PET-MAD-S 1.6 (machine-learned potential) predicts that cubic LaAlO3 has a unit-cell volume (5 atoms) of 53.87 Å³.
r2SCAN predicts that MoGa2 (space group Fddd, #70) has a unit-cell volume of 363.8 Å³ and a number of atoms in the cell of 24.
HSE06 gives YAlO3 (space group Imma, #74) a unit-cell volume of 201.5 Å³ and a number of atoms in the cell of 20.
HSE06 gives Hf4RhPd (space group P4/mmm, #123) a unit-cell volume (6 atoms) of 114.6 Å³.
r2SCAN predicts that NiLa3O (space group Pm-3m, #221) has a unit-cell volume of 121.6 Å³ and a number of atoms in the cell of 5.
r2SCAN predicts that NbMnC2 (space group R-3m, #166) has a unit-cell volume (hexagonal axes, 12 atoms) of 119.8 Å³.
PET-MAD-S 1.6 (machine-learned potential) predicts that SnGeSiN4 (space group P21/m, #11) has a unit-cell volume (14 atoms) of 182.0 Å³ and a volume per atom of 13.00 Å³.
HSE06 gives Rb2LiSbCl6 (space group Fm-3m, #225) a unit-cell volume of 1136 Å³, a number of atoms in the cell of 40 and a volume per atom of 28.39 Å³.